Computed values

## ordered AlAs$_{0.5}$Sb$_{0.5}$ [R3m]
PBEsol results
energy of formation: -0.24 eV/atom

## TaTiHf$_4$Si$_4$ [P4/m]
r2SCAN+D3(BJ) results
energy of formation: -0.88 eV/atom

## CaLa$_5$Zn$_3$ [P6$_3$/mcm]
r2SCAN results
energy of formation: -0.18 eV/atom

## PbB$_2$Cl$_8$ [C2/c]
r2SCAN+rVV10 results
energy of formation: -1.21 eV/atom

## CeAu2Cd [Fm-3m]
r2SCAN results
energy of formation: -0.66 eV/atom

## YNi2Ge2 [I4/mmm]
r2SCAN results
energy of formation: -0.72 eV/atom

## FeAuO2 [P42/mcm]
r2SCAN+U results
energy of formation: -0.86 eV/atom

## Hf$_3$Ni$_2$Cu$_3$ [P$\bar{6}$2m]
r2SCAN results
energy of formation: -0.28 eV/atom

## KAgMgSeS [P$\bar{1}$]
SOGGA results
energy of formation: -0.88 eV/atom

## Ta$_4$Ir$_5$As$_5$ [I$\bar{4}$]
PBEsol results
energy of formation: -0.41 eV/atom

## Ba$_2$PdGe [Amm2]
r2SCAN results
energy of formation: -0.65 eV/atom

## ZrPt$_2$SSe$_5$ [P3m1]
vdW-DF-cx results
remark: doubtful: it includes the strain energy of another functional's geometry
energy of formation: -0.75 eV/atom

## UPdAs$_2$ [P4/nmm]
HSE06 results
remark: doubtful: it includes the strain energy of another functional's geometry
energy of formation: -1.00 eV/atom

## Sr$_3$Ga$_3$Ge$_2$NbO$_{14}$ [P321]
r2SCAN results
energy of formation: -2.59 eV/atom

## Sc$_3$As$_2$S [P$\bar{3}$m1]
revTPSS results
energy of formation: -1.66 eV/atom

## Hf$_2$SiSe$_2$ [R$\bar{3}$m]
r2SCAN+rVV10 results
energy of formation: -1.14 eV/atom